Computed values

compound  symmetry  case  functional  remark  result
La3BiO6  R-3  La monovacancy, growth conditions most conducive to defect formation  r2SCAN with HSE06 band edges  further charges may be stable  formation energy with Fermi level at valence band top (charge -2) 3.02 eV; formation energy with Fermi level at valence band top (charge -3) 4.16 eV
SrAtF  P4/nmm  -  r2SCAN+rVV10  -  field gradient Vzz (Sr) 3.79 ×10²¹ V/m²; field gradient's asymmetry (Sr) 0.00; quadrupole coupling size (Sr) 28.0 MHz; highest NQR line (Sr) 4.66 MHz; field gradient Vzz (At) -4.15 ×10²¹ V/m²; field gradient's asymmetry (At) 0.00
Sr2VMoO6  P4/mmm  -  r2SCAN+U  -  theoretical band gap 0.0 eV
LuAgMgTe3  P63mc  -  DFT (r2SCAN)  -  density 5.99 g/cm³; energy above competing phases 28 meV/atom; cohesive energy 3.62 eV/atom
BaSiAs2  I-42d  T = 300 K  r2SCAN+rVV10  -  lattice thermal conductivity within one 100 nm grain (a) 1.6 W/(m K); lattice thermal conductivity within one 100 nm grain (b) 1.6 W/(m K); lattice thermal conductivity within one 100 nm grain (c) 0.85 W/(m K)
nickel monoaluminide (110) (Pm-3m) covered by potassium(110) (Im-3m)  -  -  r2SCAN+rVV10  -  work of separation 1.01 J/m²; shortest distance across 3.04 Å; contact potential -2.52 eV
Sr2SbO2(PO4)  Cmc21  -  G₀W₀@r2SCAN  -  theoretical band gap by G0W0 5.04 eV
ScMn2Si2  I4/mmm  -  DFT (r2SCAN)  -  shear modulus 80.1 GPa; Young's modulus 201 GPa; Poisson ratio 0.25; density 4.78 g/cm³; hydrostatic bulk modulus 136 GPa; universal anisotropy index 0.79
Sr2AgCuSe2F2  P-4m2  conduction electrons  HSE06 with spin–orbit coupling  -  Seebeck coefficient at 300 K (doping 1e+18 per cm³) -335 μV/K; Seebeck coefficient at 300 K (doping 1e+19 per cm³) -154 μV/K; Seebeck coefficient at 300 K (doping 1e+20 per cm³) -43 μV/K
Ti6MoFe5  Immm  -  DFT (r2SCAN)  -  electrons per atom (filled shells, Ti 3d) 2.9; band centre from the Fermi level (filled shells, Ti 3d) -1.85 eV; electrons per atom (filled shells, Mo 4d) 5.6; band centre from the Fermi level (filled shells, Mo 4d) -1.80 eV; electrons per atom (filled shells, Fe 3d) 6.9; band centre from the Fermi level (filled shells, Fe 3d) -1.90 eV
TbIrIn  P-62m  -  DFT (r2SCAN)  -  interband ε2 (3 eV) 18; interband ε2 (5 eV) 8.6
VPd2Cu2  C2/m  -  DFT (r2SCAN)  -  nearest neighbours (Cu–Cu) 2.58 Å; nearest neighbours (V–Pd) 2.59 Å
zirconium nitride (100) (Fm-3m) covered by nickel(II) sulfide (11-20) (R3m)  -  -  r2SCAN+rVV10  -  work of separation 2.21 J/m²; shortest distance across 1.96 Å; contact potential 3.61 eV
C4H11NO2Te  Pmn21  under 6 GPa  HSE06+D3(BJ)  -  theoretical smallest direct gap 3.753 eV
Ba5Pd2  C2/c  -  DFT (r2SCAN)  -  formation energy -0.4 eV per atom
Na16Ba6N  Im-3m  -  DFT (r2SCAN)  -  elastic constant (C11) 14.0 GPa; elastic constant (C12) 6.9 GPa; elastic constant (C44) 6.0 GPa